First-principles data

At the r2SCAN+U level, SnCrGeO₆ [P4₂nm] shows a unit-cell volume (18 atoms) of 184.7 Å³.
At the SevenNet-l3i5 (machine-learned potential) level, ZrNiAl-type SnAgEr shows a unit-cell volume of 211.8 Å³, a number of atoms in the cell of 9 and a volume per atom of 23.53 Å³.
At the GGA-PBE level, MgNiFe4O8 [R3m] shows a unit-cell volume (hexagonal axes, 42 atoms) of 449.7 Å³ and a volume per atom of 10.71 Å³.
At the GGA-PBEsol level, ordered ZnS₀.₈Te₀.₂ [I4̄] shows a unit-cell volume of 415.1 Å³ and a number of atoms in the cell of 20.
At the revPBE+D3(BJ) level, rock-salt RbBr [Fm3̄m] shows a unit-cell volume of 341.9 Å³ and a number of atoms in the cell of 8.
According to TM, PbNi₅Si [P4/mmm] has a unit-cell volume (7 atoms) of 88.72 Å³.
According to r2SCAN+rVV10, Na2SrI4 [Cmmm] has a unit-cell volume of 536.1 Å³ and a number of formula units Z of 2.
According to r²SCAN, Ce₃P₄O₁₆ [P3₂21] has a unit-cell volume of 1102 Å³ and a number of atoms in the cell of 69.
According to SevenNet-l3i5 (machine-learned potential), Al₂Cu₄Ti₃ [P3̄m1] has a unit-cell volume of 125.9 Å³, a number of atoms in the cell of 9 and a volume per atom of 13.99 Å³.
At the OFR2 level, CrB-type YSi [Cmcm] shows a unit-cell volume of 170.4 Å³ and a number of atoms in the cell of 8.
At the HSEsol level, Sn₂Ge₃O₈ [R3̄m] shows a unit-cell volume (hexagonal axes) of 604.9 Å³, a number of atoms in the cell of 39 and a volume per atom of 15.51 Å³.
According to r²SCAN, WRu3 [P-6m2] has a unit-cell volume (4 atoms) of 56.52 Å³.